Simulation summary

TaHf$_4$N$_4$ (space group #87) | DFT (r2SCAN) | density of states at the Fermi level 0.27 per eV per atom
GaPoCl (space group #58) | r2SCAN+rVV10 | mean Bader charge on gallium atoms 0.76 e | mean Bader charge on polonium atoms -0.12 e | mean Bader charge on chlorine atoms -0.65 e
CaSr$_2$Te$_3$ (space group #164) | r2SCAN+rVV10 | CBM effective mass 0.36 m₀
NpPaK$_2$O$_6$ (space group #225) | DFT (r2SCAN) | ΔE$_{hull}$ 19 meV per atom | crystal binding energy relative to isolated atoms 6.12 eV/atom | volumetric mass density 6.63 g/cc | DFT+SOC formation energy -3.196 eV/atom
Sc$_3$Si$_5$(0 1 0) slab (space group #43), Si termination above ScSi | DFT (r2SCAN) | workfunction 4.14 eV
Al$_2$HgGeI$_8$ (space group #12) | r2SCAN+rVV10 | Al–I nearest-neighbor distance 2.50 Å | Ge–I nearest-neighbor distance 3.01 Å | Hg–I nearest-neighbor distance 3.75 Å
Au$_4$SiBi (space group #63) | DFT (r2SCAN) | width of the photon-energy range with hyperbolic dispersion 0.00 eV | mean ε2 over 800–2500 nm (interband only, no Drude term) 46
InZn$_2$CsCl$_8$ (space group #148) | r2SCAN+rVV10 | ΔE$_{hull}$ 28 meV per atom | crystal binding energy relative to isolated atoms 3.04 eV/atom | volumetric mass density 3.52 g/cc
W-terminated WC(0001)/Tl(0001) interface | r2SCAN+rVV10 | work of separation 2.09 J/m^2 | work of adhesion (lesser of the work of separation and twice the metal surface energy) 0.94 J/m^2 | Young contact angle θ$_Y$ 0 degrees | separation between the metal and substrate slabs 2.55 Å
LiTl2SrBr5 (space group Cmc21) | r2SCAN shifted to the HSE06 gap with spin–orbit coupling | photon energy hν at the 1 per micron onset of direct absorption 3.60 eV | computed onset–gap separation (E$_{onset}$ − E$_{gap}$) 0.10 eV | photon energy hν at the 10 per micron onset of direct absorption 4.02 eV | direct absorption coefficient at 589 nm 0.00 per μm | ideal solar cell efficiency for a 0.5 μm thick absorber with direct absorption only 0.9 %
PbYb (space group #123) | DFT (r2SCAN) | Fermi-level density of states g(E$_F$) in the presence of SOC 1.14 per eV per atom
zinc indium selenide (ZnIn$_2$Se$_4$) (space group #82) | AMSET without the carriers' screening of phonons (r2SCAN's bands fitted to HSE06's, with spin-orbit coupling) | POP share of the total electron scattering rate at 600 K (pure crystal) 97 % | thermoelectric power factor (PF) anisotropy ratio, best/worst axis, with electron doping optimised for the best axis (AMSET, T = 600 K) 1.3 | AMSET power factor at 600 K and optimal electron doping along the most favourable axis 4.5 μW/(cm K²) | n-type electrical conductivity from AMSET at a carrier density of 10¹⁹ cm⁻³ and T = 600 K 141 S/cm | μ$_n$ from AMSET at 600 K and 10¹⁹ electrons/cm³ 88 cm²/(V s)
Ru$_5$W$_2$SiB$_2$ (space group #127) | DFT (r2SCAN) (remark: metallic, and in good metals electrons carry most of the heat) | bulk-to-shear modulus ratio 1.75 | longitudinal sound velocity 6.81 km s⁻¹ | transverse elastic wave velocity v$_t$ 3.87 km s⁻¹ | average speed of sound 4.31 km s⁻¹ | Θ$_D$ 558 K | theoretical minimum κ$_L$ 1.5 W/(m·K)
IrPtMg$_2$O$_8$ (space group #65) | DFT (r2SCAN) | relative change in magnetic moment per unit volumetric strain, (dM/M)/(dV/V) 0.29 | bulk modulus (K) 152 GPa
Te$_2$O$_3$F$_2$ (space group #2), H interstitial ($\mathrm{H_{i}}$) | r2SCAN+rVV10 with HSE06 band edges | number of unpaired electrons in the +1 charge state 0.00 | number of unpaired electrons in the 0 charge state 1 | number of unpaired electrons in the -1 charge state 0.00
SnZnSbP (space group #9) | DFT (PBEsol) | bulk modulus 58 GPa